Calculations on Ba2 Ca1 Mn1 Se4 (#11) with DFT-r2SCAN yield a volume of 29.6 Å³/atom.

Calculations on Ge2 Hf1 Ta1 V2 (#99) with DFT-HSE06 yield a volume of 15.7 Å³/atom.

With r²SCAN+SOC, we obtain for Cu1 Rh1 Ti1 (#15) a volume of 13.8 Å³/atom.

Calculations on Se6 Sn2 V1 (#148) with rVV10 (remark: not the ground state; doubtful) yield a volume of 24.9 Å³/atom.

With DFT-PBEsol, we obtain for Mg3ZnTe4 (P-43m) a volume of 32.0 Å³/atom.

With DFT-r2SCAN, we obtain for La1 Mn4 Si4 Y3 (#99) a volume of 20.1 Å³/atom.

With MACE-MPA-0 (machine-learned potential), we obtain for ordered Hf0.75Zr0.25O2 (#1) a volume of 11.9 Å³/atom.

Calculations on Al4 Co1 Fe1 Ir4 Ni2 Zr4 (#121) (biaxially strained by +1.5% in the (001) plane) with DFT-PBEsol yield a volume of 14.9 Å³/atom.

Calculations on Cu1 O6 Os1 Sr2 (#87) with r²SCAN+U yield a volume of 12.3 Å³/atom.

Calculations on Mg2 Pd5 Si3 (#36) with DFT-r2SCAN yield a volume of 15.2 Å³/atom.

Calculations on Cl8 Fe2 Rh1 (#8) with r²SCAN+U+rVV10 yield a volume of 24.8 Å³/atom.

Calculations on YPtAlGe (Cmcm) with BEEF-vdW yield a volume of 19.7 Å³/atom.

Calculations on Al2 F4 Se1 (#69) with r²SCAN+rVV10 yield a volume of 15.7 Å³/atom.

With DFT-PBEsol, we obtain for Co3 Fe2 Mn5 (#123) (biaxially strained by -2% in the (100) plane) a volume of 10.7 Å³/atom.

With rev-vdW-DF2, we obtain for ordered MoOI0.5Cl3.5 (#1) (biaxially strained by +0.75% in the (100) plane) a volume of 24.3 Å³/atom.

Calculations on BaCa4Cd (P4/mmm) with MS-B86bl yield a volume of 43.0 Å³/atom.